Simulation summary

Q: What does r2SCAN+rVV10 give for amorphous Nb38Ti28W18Zr16 oxide (remark: a learned potential made the glass; this method failed its lab check; its conductivities tend to be low)?
A: The Allen-Feldman thermal conductivity (100 K) is 0.375 W/(m K), the Allen-Feldman thermal conductivity (150 K) is 0.516 W/(m K), the Allen-Feldman thermal conductivity (200 K) is 0.616 W/(m K), the Allen-Feldman thermal conductivity (250 K) is 0.688 W/(m K), the Allen-Feldman thermal conductivity (400 K) is 0.813 W/(m K) and the Allen-Feldman thermal conductivity (500 K) is 0.855 W/(m K).

Q: What does r2SCAN+rVV10 give for amorphous Al30.2Si12.9O28.4N28.4 (remark: a learned potential made the glass; this method failed its lab check; its conductivities tend to be low)?
A: The Allen-Feldman thermal conductivity (600 K) is 1.75 W/(m K).

Task: estimate the r2SCAN+rVV10 result for amorphous Si$_{0.56}$Ca$_{0.32}$Y$_{0.12}$O$_{1.62}$ (remark: a learned potential made the glass; this method failed its lab check; its conductivities tend to be low).
Answer: Allen-Feldman thermal conductivity (600 K) 0.915 W/(m K)

Q: What does r2SCAN+rVV10 give for amorphous Ge16.7Si16.7O66.7 (remark: a learned potential made the glass; this method failed its lab check; its conductivities tend to be low)?
A: The Allen-Feldman thermal conductivity (600 K) is 0.760 W/(m K).

Task: estimate the r2SCAN+rVV10 result for amorphous GeAsSe (atomic ratio Ge:As:Se = 16:31:53) (remark: a learned potential made the glass; this method failed its lab check; its conductivities tend to be low).
Answer: Allen-Feldman thermal conductivity (600 K) 0.149 W/(m K)

Task: estimate the r2SCAN+rVV10 result for amorphous AsSbTe (atomic ratio As:Sb:Te = 20:11:69) (remark: a learned potential made the glass; this method failed its lab check; its conductivities tend to be low).
Answer: Allen-Feldman thermal conductivity (600 K) 0.141 W/(m K)

Task: estimate the r2SCAN+rVV10 result for amorphous Zr27Ti6.3O66.7 (remark: a learned potential made the glass; this method failed its lab check; its conductivities tend to be low).
Answer: Allen-Feldman thermal conductivity (100 K) 0.497 W/(m K), Allen-Feldman thermal conductivity (150 K) 0.720 W/(m K), Allen-Feldman thermal conductivity (200 K) 0.879 W/(m K), Allen-Feldman thermal conductivity (250 K) 0.991 W/(m K), Allen-Feldman thermal conductivity (400 K) 1.16 W/(m K) and Allen-Feldman thermal conductivity (500 K) 1.22 W/(m K)

Q: What does r2SCAN+rVV10 give for amorphous Sn56Mg23Zn16W5 oxide (remark: a learned potential made the glass; this method failed its lab check; its conductivities tend to be low)?
A: The Allen-Feldman thermal conductivity (600 K) is 0.906 W/(m K).

Q: What does r2SCAN+rVV10 give for amorphous SiN:H (72 at.% Si, 5 at.% N and 23 at.% H, ρ = 2.150 g/cm³) (remark: a learned potential made the glass; this method failed its lab check; its conductivities tend to be low)?
A: The Allen-Feldman thermal conductivity (600 K) is 0.617 W/(m K).

Q: What does r2SCAN+rVV10 give for amorphous Si18.3P7.7Al7.3O66.7 (remark: a learned potential made the glass; this method failed its lab check; its conductivities tend to be low)?
A: The Allen-Feldman thermal conductivity (100 K) is 0.399 W/(m K), the Allen-Feldman thermal conductivity (150 K) is 0.551 W/(m K), the Allen-Feldman thermal conductivity (200 K) is 0.659 W/(m K), the Allen-Feldman thermal conductivity (250 K) is 0.738 W/(m K), the Allen-Feldman thermal conductivity (400 K) is 0.882 W/(m K) and the Allen-Feldman thermal conductivity (500 K) is 0.936 W/(m K).

Task: estimate the r2SCAN+rVV10 result for amorphous Si58La30Ca12 oxide (remark: a learned potential made the glass; this method failed its lab check; its conductivities tend to be low).
Answer: Allen-Feldman thermal conductivity (600 K) 0.760 W/(m K)

Task: estimate the r2SCAN+rVV10 result for amorphous Al22.7Si18.6O34.1N24.7 (remark: a learned potential made the glass; this method failed its lab check; its conductivities tend to be low).
Answer: Allen-Feldman thermal conductivity (600 K) 1.65 W/(m K)

Q: What does r2SCAN+rVV10 give for amorphous GeTeSe (atomic ratio Ge:Te:Se = 12:38:50) (remark: a learned potential made the glass; this method failed its lab check; its conductivities tend to be low)?
A: The Allen-Feldman thermal conductivity (600 K) is 0.128 W/(m K).

Q: What does r2SCAN+rVV10 give for amorphous Si28.2Y8.3Al5O23.4N35.2 (remark: a learned potential made the glass; this method failed its lab check; its conductivities tend to be low)?
A: The Allen-Feldman thermal conductivity (600 K) is 1.25 W/(m K).

Q: What does r2SCAN+rVV10 give for amorphous Ge2As5Se3 (remark: a learned potential made the glass; this method failed its lab check; its conductivities tend to be low)?
A: The Allen-Feldman thermal conductivity (600 K) is 0.172 W/(m K).

Task: estimate the r2SCAN+rVV10 result for amorphous Zn28.3Al17.4O54.3 (remark: a learned potential made the glass; this method failed its lab check; its conductivities tend to be low).
Answer: Allen-Feldman thermal conductivity (100 K) 0.428 W/(m K), Allen-Feldman thermal conductivity (150 K) 0.570 W/(m K), Allen-Feldman thermal conductivity (200 K) 0.669 W/(m K), Allen-Feldman thermal conductivity (250 K) 0.739 W/(m K), Allen-Feldman thermal conductivity (400 K) 0.853 W/(m K) and Allen-Feldman thermal conductivity (500 K) 0.889 W/(m K)

Task: estimate the r2SCAN+rVV10 result for amorphous Zn24.8Sn11.1In6.8O57.3 (remark: a learned potential made the glass; this method failed its lab check; its conductivities tend to be low).
Answer: Allen-Feldman thermal conductivity (100 K) 0.456 W/(m K), Allen-Feldman thermal conductivity (150 K) 0.590 W/(m K), Allen-Feldman thermal conductivity (200 K) 0.681 W/(m K), Allen-Feldman thermal conductivity (250 K) 0.744 W/(m K), Allen-Feldman thermal conductivity (400 K) 0.837 W/(m K) and Allen-Feldman thermal conductivity (500 K) 0.865 W/(m K)

Q: What does r2SCAN+rVV10 give for amorphous AsTeSe (atomic ratio As:Te:Se = 26:50:24) (remark: a learned potential made the glass; this method failed its lab check; its conductivities tend to be low)?
A: The Allen-Feldman thermal conductivity (600 K) is 0.132 W/(m K).

Task: estimate the r2SCAN+rVV10 result for amorphous C49H24Si17N10 at 1.893 g/cm³ (remark: a learned potential made the glass; this method failed its lab check; its conductivities tend to be low).
Answer: Allen-Feldman thermal conductivity (100 K) 0.338 W/(m K), Allen-Feldman thermal conductivity (150 K) 0.516 W/(m K), Allen-Feldman thermal conductivity (200 K) 0.651 W/(m K), Allen-Feldman thermal conductivity (250 K) 0.751 W/(m K), Allen-Feldman thermal conductivity (400 K) 0.923 W/(m K) and Allen-Feldman thermal conductivity (500 K) 0.982 W/(m K)

Task: estimate the r2SCAN+rVV10 result for amorphous GeAsSe (atomic ratio Ge:As:Se = 13:35:52) (remark: a learned potential made the glass; this method failed its lab check; its conductivities tend to be low).
Answer: Allen-Feldman thermal conductivity (100 K) 0.127 W/(m K), Allen-Feldman thermal conductivity (150 K) 0.135 W/(m K), Allen-Feldman thermal conductivity (200 K) 0.139 W/(m K), Allen-Feldman thermal conductivity (250 K) 0.141 W/(m K), Allen-Feldman thermal conductivity (400 K) 0.143 W/(m K) and Allen-Feldman thermal conductivity (500 K) 0.143 W/(m K)

Q: What does r2SCAN+rVV10 give for amorphous In32.6Zn9.2O58.2 (remark: a learned potential made the glass; this method failed its lab check; its conductivities tend to be low)?
A: The Allen-Feldman thermal conductivity (600 K) is 0.896 W/(m K).

Q: What does r2SCAN+rVV10 give for amorphous Bi27.6Ba15.5O56.9 (remark: a learned potential made the glass; this method failed its lab check; its conductivities tend to be low)?
A: The Allen-Feldman thermal conductivity (100 K) is 0.259 W/(m K), the Allen-Feldman thermal conductivity (150 K) is 0.320 W/(m K), the Allen-Feldman thermal conductivity (200 K) is 0.361 W/(m K), the Allen-Feldman thermal conductivity (250 K) is 0.388 W/(m K), the Allen-Feldman thermal conductivity (400 K) is 0.429 W/(m K) and the Allen-Feldman thermal conductivity (500 K) is 0.440 W/(m K).

Q: What does r2SCAN+rVV10 give for amorphous Ta5.2Zr4.9La1.6Te20.9O67.3 (remark: a learned potential made the glass; this method failed its lab check; its conductivities tend to be low)?
A: The Allen-Feldman thermal conductivity (600 K) is 0.633 W/(m K).

Task: estimate the r2SCAN+rVV10 result for amorphous Si34.7O56.8N8.5 (remark: a learned potential made the glass; this method failed its lab check; its conductivities tend to be low).
Answer: Allen-Feldman thermal conductivity (100 K) 0.459 W/(m K), Allen-Feldman thermal conductivity (150 K) 0.664 W/(m K), Allen-Feldman thermal conductivity (200 K) 0.810 W/(m K), Allen-Feldman thermal conductivity (250 K) 0.916 W/(m K), Allen-Feldman thermal conductivity (400 K) 1.11 W/(m K) and Allen-Feldman thermal conductivity (500 K) 1.18 W/(m K)

Q: What does r2SCAN+rVV10 give for amorphous Hf50Y26Si24 oxide (remark: a learned potential made the glass; this method failed its lab check; its conductivities tend to be low)?
A: The Allen-Feldman thermal conductivity (100 K) is 0.383 W/(m K), the Allen-Feldman thermal conductivity (150 K) is 0.522 W/(m K), the Allen-Feldman thermal conductivity (200 K) is 0.624 W/(m K), the Allen-Feldman thermal conductivity (250 K) is 0.696 W/(m K), the Allen-Feldman thermal conductivity (400 K) is 0.814 W/(m K) and the Allen-Feldman thermal conductivity (500 K) is 0.852 W/(m K).

Task: estimate the r2SCAN+rVV10 result for amorphous GeAsTeSe (atomic ratio Ge:As:Te:Se = 41:20:31:8) (remark: a learned potential made the glass; this method failed its lab check; its conductivities tend to be low).
Answer: Allen-Feldman thermal conductivity (600 K) 0.167 W/(m K)

Task: estimate the r2SCAN+rVV10 result for amorphous Ga37Mg29In28Sn6 oxide (remark: a learned potential made the glass; this method failed its lab check; its conductivities tend to be low).
Answer: Allen-Feldman thermal conductivity (600 K) 0.967 W/(m K)

Task: estimate the r2SCAN+rVV10 result for amorphous SiC:H (10 at.% Si, 75 at.% C and 15 at.% H, ρ = 2.399 g/cm³) (remark: a learned potential made the glass; this method failed its lab check; its conductivities tend to be low).
Answer: Allen-Feldman thermal conductivity (100 K) 0.405 W/(m K), Allen-Feldman thermal conductivity (150 K) 0.680 W/(m K), Allen-Feldman thermal conductivity (200 K) 0.920 W/(m K), Allen-Feldman thermal conductivity (250 K) 1.12 W/(m K), Allen-Feldman thermal conductivity (400 K) 1.50 W/(m K) and Allen-Feldman thermal conductivity (500 K) 1.64 W/(m K)

Task: estimate the r2SCAN+rVV10 result for amorphous Ti88Sc12 oxide (remark: a learned potential made the glass; this method failed its lab check; its conductivities tend to be low).
Answer: Allen-Feldman thermal conductivity (600 K) 1.44 W/(m K)

Task: estimate the r2SCAN+rVV10 result for amorphous In68Sn23Si9 oxide (remark: a learned potential made the glass; this method failed its lab check; its conductivities tend to be low).
Answer: Allen-Feldman thermal conductivity (100 K) 0.422 W/(m K), Allen-Feldman thermal conductivity (150 K) 0.553 W/(m K), Allen-Feldman thermal conductivity (200 K) 0.643 W/(m K), Allen-Feldman thermal conductivity (250 K) 0.704 W/(m K), Allen-Feldman thermal conductivity (400 K) 0.798 W/(m K) and Allen-Feldman thermal conductivity (500 K) 0.825 W/(m K)

Q: What does r2SCAN+rVV10 give for amorphous SiC0.37 (ρ = 2.321 g/cm³) (remark: a learned potential made the glass; this method failed its lab check; its conductivities tend to be low)?
A: The Allen-Feldman thermal conductivity (600 K) is 0.813 W/(m K).

Task: estimate the r2SCAN+rVV10 result for amorphous GaGeTe (atomic ratio Ga:Ge:Te = 5:18:77) (remark: a learned potential made the glass; this method failed its lab check; its conductivities tend to be low).
Answer: Allen-Feldman thermal conductivity (600 K) 0.129 W/(m K)